{"formula": "CrNi3", "sg": "#166", "xc": "PET-OMat-S (machine-learned potential)", "unit cell volume (hexagonal axes) [Å³]": 398.6, "number of formula units Z": 9}
{"formula": "La2ScAlO6", "sg": "#148", "xc": "DFT (PBEsol)", "unit cell volume (hexagonal axes, 30 atoms) [Å³]": 360.9, "volume per atom [Å³]": 12.03}
{"formula": "Fe2CoPdNi4", "sg": "#47", "xc": "PET-OMat-S (machine-learned potential)", "unit cell volume [Å³]": 93.35, "number of formula units Z": 1}
{"formula": "Ta2ZrWC3", "sg": "#160", "xc": "PET-OMat-S (machine-learned potential)", "unit cell volume (hexagonal axes, 21 atoms) [Å³]": 265.3, "volume per atom [Å³]": 12.64}
{"formula": "cubic tantalum(IV) carbide", "xc": "r2SCAN meta-GGA", "unit cell volume (Z = 4) [Å³]": 88.88}
{"formula": "Ba2PtAu", "sg": "#160", "xc": "DFT (PBEsol)", "unit cell volume (hexagonal axes) [Å³]": 456.3, "number of atoms in the cell": 12}
{"formula": "Mg3ZnO4", "sg": "R-3m", "xc": "HSE06 hybrid DFT", "unit cell volume (hexagonal axes) [Å³]": 225.6, "number of formula units Z": 3, "volume per atom [Å³]": 9.400}
{"formula": "Nb3VW2", "sg": "#156", "xc": "DFT (PBEsol)", "unit cell volume (6 atoms) [Å³]": 96.33}